Simulation summary

According to r2SCAN, MgCu6Zn5 in P-3m1 has a conventional cell volume of 153.5 Å³, a number of atoms in the cell of 12 and a volume per atom of 12.79 Å³.
At the PBEsol level, La$_{4}$AsTe$_{7}$ in P$\bar{4}$m2, tetragonal shows a conventional cell volume of 357.3 Å³, a number of atoms in the cell of 12 and a volume per atom of 29.78 Å³.
According to LDA, chromium carbide (CrC$_{2}$) in P6/mmm, hexagonal (remark: not the ground state; doubtful) has a conventional cell volume of 22.99 Å³ and a number of atoms in the cell of 3.
According to PBEsol, Cd$_{2}$SeTe in P4/nmm, tetragonal has a conventional cell volume of 196.8 Å³, a number of formula units Z of 2 and a volume per atom of 24.60 Å³.
At the r2SCAN+D3(BJ) level, phosphorus (P) in P4$_{2}$/mnm, tetragonal shows a conventional cell volume (4 atoms) of 73.34 Å³.
According to PET-OMAD-S (machine-learned potential), TiPdPt$_{6}$ intermetallic in C2/m, monoclinic has a conventional cell volume (Z = 2) of 237.6 Å³.
According to PET-OMAD-S (machine-learned potential), bismuth trifluoride (BiF$_{3}$) in Pm$\bar{3}$m, cubic has a conventional cell volume (4 atoms) of 92.48 Å³.
At the HSE06 level, cesium potassium gold arsenide (Cs$_{3}$KAu$_{2}$As$_{2}$) in Pm, monoclinic shows a conventional cell volume of 288.6 Å³, a number of atoms in the cell of 8 and a volume per atom of 36.08 Å³.
According to r2SCAN+U, aluminum vanadium oxide (Al$_{2}$VO$_{4}$) in P4$_{1}$22, tetragonal has a conventional cell volume of 267.7 Å³, a number of formula units Z of 4 and a volume per atom of 9.560 Å³.
At the SG4 level, Ru$_{2}$CO in I4$_{1}$/amd, tetragonal shows a conventional cell volume (Z = 4) of 167.3 Å³ and a volume per atom of 10.46 Å³.
According to HSE06, Zr$_{3}$HfSe$_{4}$H$_{8}$ in R3m, rhombohedral has a conventional cell volume (hexagonal axes) of 581.1 Å³ and a number of atoms in the cell of 48.
At the rev-vdW-DF2 level, In2B4N5P in P3m1 shows a conventional cell volume (Z = 1) of 135.7 Å³.
At the SevenNet-0 (machine-learned potential) level, Zr$_{4}$S$_{5}$Se$_{3}$ in Cm, monoclinic shows a conventional cell volume of 599.0 Å³ and a number of formula units Z of 2.
At the PET-OMat-S (machine-learned potential) level, lithium cobalt phosphate (LiCoPO$_{4}$) in I$\bar{4}$, tetragonal shows a conventional cell volume (14 atoms) of 172.6 Å³.
According to PET-OMat-S (machine-learned potential), zincblende mercury telluride has a conventional cell volume (8 atoms) of 296.6 Å³.
At the PET-OMat-S (machine-learned potential) level, GeSiO$_{4}$ in P2$_{1}$, monoclinic shows a conventional cell volume of 185.3 Å³, a number of formula units Z of 2 and a volume per atom of 15.44 Å³.